Within HSE06 hybrid DFT, Sn on In's site next to a vacancy of O in InGaZnO4 (P2/m) (an ordered alloy) is found to have an association energy (positive = bound) for Sn_{In}[+] + v_{O}[2+] → (Sn_{In}-v_{O})[3+] of -0.83 eV and an association energy (positive = bound) for Sn_{In}[+] + v_{O}[0] → (Sn_{In}-v_{O})[+] of -0.05 eV.

The Be_{Al}-S_{N} complex in 2H-AlN was studied in HSE06 hybrid DFT, where its association energy (positive = bound) for Be_{Al}[0] + S_{N}[+] → (Be_{Al}-S_{N})[+] equals 0.77 eV and its association energy (positive = bound) for Be_{Al}[-] + S_{N}[+] → (Be_{Al}-S_{N})[0] equals 1.48 eV.

Within r2SCAN meta-GGA, the Mg_{Zr}-Si_{Zr} complex in monoclinic O2Zr (remark: the host may rearrange around Mg_Zr–Si_Zr(0)) is found to have an association energy (positive = bound) for Mg_{Zr}[0] + Si_{Zr}[0] → (Mg_{Zr}-Si_{Zr})[0] of 1.12 eV.

The C_{Al}-La_{Al} complex in alpha-Al2O3 was studied in r2SCAN meta-GGA, where its association energy (positive = bound) for C_{Al}[+] + La_{Al}[+] → (C_{Al}-La_{Al})[2+] equals 0.99 eV, its association energy (positive = bound) for C_{Al}[+] + La_{Al}[0] → (C_{Al}-La_{Al})[+] equals 0.76 eV, its association energy (positive = bound) for C_{Al}[0] + La_{Al}[0] → (C_{Al}-La_{Al})[0] equals 0.94 eV and its association energy (positive = bound) for C_{Al}[-] + La_{Al}[0] → (C_{Al}-La_{Al})[-] equals 1.01 eV.

The La_{Zr}-Sc_{Hf} complex in ordered Hf0.5Zr0.5O2 (#7) (ordered arrangement of the alloy atoms) was studied in r2SCAN meta-GGA, where its association energy (positive = bound) for La_{Zr}[0] + Sc_{Hf}[0] → (La_{Zr}-Sc_{Hf})[0] equals 0.62 eV and its association energy (positive = bound) for La_{Zr}[-] + Sc_{Hf}[-] → (La_{Zr}-Sc_{Hf})[2-] equals -0.09 eV.

Within HSE06 hybrid DFT, the As_{Si}-P_{C} complex in 4H-CSi (remark: As_Si–P_C(0) can rearrange into a lower defect) is found to have an association energy (positive = bound) for E_F at the CBM of 0.72 eV and an association energy (positive = bound) for neutral pair from neutral constituents of 0.72 eV.

Ga on Zn's site next to In on Zn's site in wurtzite ZnO (P63mc) was studied in PBE0, where its association energy (positive = bound) for Ga_{Zn}[+] + In_{Zn}[+] → (Ga_{Zn}-In_{Zn})[2+] equals -0.49 eV.

Al on Mg's site next to B on Mg's site in MgO (Fm-3m) was studied in HSE06 hybrid DFT (remark: Al_Mg–B_Mg(-3) can rearrange into a lower defect; Al_Mg–B_Mg(-3) has rearranged away from the named sites; the host may rearrange around Al_Mg–B_Mg(-3); some electrons of Al_Mg–B_Mg(-3) may be the host's own; Al_Mg–B_Mg can rearrange into a lower defect; some electrons of B_Mg(-2) may be the host's own), where its association energy (positive = bound) for E_F at the CBM equals 1.91 eV.

Within HSE06 hybrid DFT, the Y_{Hf}-Zr_{Hf} complex in ferroelectric orthorhombic HfO2 (remark: the host may rearrange around Y_Hf(+1)) is found to have an association energy (positive = bound) for Y_{Hf}[+] + Zr_{Hf}[0] → (Y_{Hf}-Zr_{Hf})[+] of 0.02 eV.

Within PBE0, the N_{O}-Si_{Hf} complex in hafnon (HfO4Si) (remark: N_O–Si_Hf(+5) may not be converged; N_O(+5) may not be converged; the host may rearrange around N_O(+5)) is found to have an association energy (positive = bound) for N_{O}[5+] + Si_{Hf}[0] → (N_{O}-Si_{Hf})[5+] of 3.35 eV.

The Al_{Sn}-v_{O} complex in rutile O2Sn (#136) was studied in HSE06 hybrid DFT, where its association energy (positive = bound) for E_F at the VBM equals 0.51 eV, its association energy (positive = bound) for E_F at midgap equals 1.46 eV, its association energy (positive = bound) for E_F at the CBM equals 0.66 eV and its association energy (positive = bound) for neutral pair from neutral constituents equals 2.75 eV.

Within PBE0, the B_{Si}-H_{i} complex in sinoite (N2OSi2) (remark: B_Si–H_i(-2) is lower with its parts further apart) is found to have an association energy (positive = bound) for B_{Si}[-] + H_{i}[-] → (B_{Si}-H_{i})[2-] of -0.68 eV.

The S_{O}-Li_{i} complex in α-quartz O2Si (#154) was studied in HSE06 hybrid DFT (remark: the host may rearrange around S_O–Li_i(0)), where its association energy (positive = bound) for neutral pair from neutral constituents equals 0.06 eV.

Sn on Ga's site next to Sn on Ga's site in wurtzite GaN (P63mc) was studied in HSE06 hybrid DFT, where its association energy (positive = bound) for Sn_{Ga}[+] + Sn_{Ga}[+] → (Sn_{Ga}-Sn_{Ga})[2+] equals -0.50 eV and its association energy (positive = bound) for Sn_{Ga}[+] + Sn_{Ga}[+] + e⁻ → (Sn_{Ga}-Sn_{Ga})[+] equals -0.37 eV.

The Si_{Sc}-Si_{Sc} complex in cubic O3Sc2 was studied in r2SCAN meta-GGA, where its association energy (positive = bound) for Si_{Sc}[+] + Si_{Sc}[+] → (Si_{Sc}-Si_{Sc})[2+] equals 0.19 eV, its association energy (positive = bound) for Si_{Sc}[-] + Si_{Sc}[+] → (Si_{Sc}-Si_{Sc})[0] equals 0.56 eV and its association energy (positive = bound) for Si_{Sc}[-] + Si_{Sc}[-] → (Si_{Sc}-Si_{Sc})[2-] equals 0.28 eV.

C on O's site next to Zr on In's site in bixbyite In2O3 (Ia-3) was studied in PBE0 (remark: the host may rearrange around C_O–Zr_In(+5); C_O–Zr_In(+5) may not be converged; the host may rearrange around C_O(+4)), where its association energy (positive = bound) for C_{O}[4+] + Zr_{In}[+] → (C_{O}-Zr_{In})[5+] equals -1.68 eV.